Formula; Space group; System; Theory; Remark; Result
Ba4AgTi3O12 (barium silver titanium oxide); Im-3m; -; DFT-r2SCAN; -; "zz component of the Ag electric-field-gradient tensor in its principal axis system 0.00 ×10²¹ V/m²; zz component of the Ba electric-field-gradient tensor in its principal axis system 2.66 ×10²¹ V/m²; ηQ(Ba) 0.00; absolute value of eQV_zz/h at the barium nucleus 15.2 MHz; highest Ba NQR frequency 7.60 MHz; zz component of the Ti electric-field-gradient tensor in its principal axis system -0.28 ×10²¹ V/m²"
AuSn4 (010)/ZnF2 (110); -; -; r2SCAN+rVV10; this method failed a lab check: work of separation; work of separation 0.49 J/m²
Na3CrRh2Se6 (sodium chromium rhodium selenide); C2/m; -; DFT-HSE06; -; computed minimum direct energy gap 1.86 eV
SrSnS3; Cmcm; neutral Sr interstitial, 30-atom cell, from the pure elements; DFT-PBEsol; -; defect formation enthalpy ΔHf -0.3 eV